First-principles data

formula; symmetry; system; theory; remark; result
La2ScTiS6; P21/c; -; r²SCAN; -; separation of the two highest valence bands in the VBM spin channel 0.00 eV
Ca3(BO3)2 (tricalcium diborate); R-3c; -; r²SCAN; -; "hole polaron binding energy (Fröhlich model) 324 meV; Fröhlich binding energy for electrons 164 meV"
La2Ni3PtSn4; P-4m2; -; r²SCAN; -; "average Bader volume of La 22.4 Å3; average Bader volume of Ni 16.8 Å3; average Bader volume of Pt 24.2 Å3; average Bader volume of Sn 22.3 Å3"
Bi3In5O12; Ia-3d; -; r2SCANh; -; magnetic moment 0.00 μB/atom
Mg2HgZnSe4; R3m; -; r2SCAN+D3(BJ); -; cell volume per atom 25.7 Å3/atom
ordered CaSe0.25S0.75; Pm-3m; temperature: 300, grain: 20, mass of: Se, mass: 32.1; Boltzmann equation in r2SCAN, with Se's mass set to 32.1; -; κl,avg (T = 300 K, grain size 20 nm, BTE/r2SCAN, mass of one species altered) 5.70 W m⁻¹ K⁻¹
Ba3TiO5; I4/mcm; electrons as charge carriers; HSE06 + spin-orbit coupling; -; "(S²σ/τ)_max at T = 300 K 14 ×10¹⁰ W/(m K² s); (S²σ/τ)_max at T = 600 K 29 ×10¹⁰ W/(m K² s); (S²σ/τ)_max at T = 900 K 38 ×10¹⁰ W/(m K² s)"
BaRh2Ge2; I4/mmm; neutral vacancy on the Rh sublattice (V_Rh), Rh-rich limit; r²SCAN; -; "formation energy of the unrelaxed defect 2.50 eV; ΔM_net 0.0 μB"
NaTlZn2P2; P-3m1; -; r²SCAN; -; elastic-constant Debye temperature TD 278.9 K
TlTaH2Cl8; P-1; -; r2SCAN+rVV10 shifted to the HSE06 gap; -; "n(0) 1.93; ion-clamped dielectric constant 3.72; refractive index at 589 nm 2.01; birefringence in the long-wavelength limit 0.094; Δn at 589 nm 0.125; Abbe number 14"
Mn3NpO6F2; C2/m; -; r2SCAN+U; -; cell volume per atom 12.3 Å3/atom
CaTaRh; P4/nmm; -; r²SCAN; -; "mean Bader charge on calcium atoms 1.34 e; mean Bader charge on tantalum atoms 0.95 e; mean Bader charge on rhodium atoms -2.29 e"
Ruddlesden-Popper SrLa2Al2O7; I4/mmm; La-site Zr (Zr_La), at the chemical potential limit most favorable to the defect; r2SCAN with HSE06 band edges; further charges may be stable; formation energy (charge +1, Fermi level at VBM) -2.27 eV
EuGd2O4; Fd-3m; recoil-free γ-ray resonance absorption by gadolinium-155; r²SCAN; -; "Gd Mössbauer isomer shift with respect to a source in SmPd3 0.49 mm/s; eQV_zz(Gd) -6.39 mm/s; electric field gradient Vzz at Gd -14.5 ×10²¹ V/m²; asymmetry parameter of the electric field gradient at Gd 0.00"
EuAl2Ge2; P-3m1; (10-10) surface, ending in half a plane of Eu over AlGe; r²SCAN; -; γ_surf 1.00 J/m^2
Ta4ZrNbW2Co4; Amm2; under biaxial strain of +1.5% in the (001) plane; PET-OMAD-S (machine-learned potential); -; lowest zone-center optical phonon frequency (negative if imaginary) 79.49 cm^-1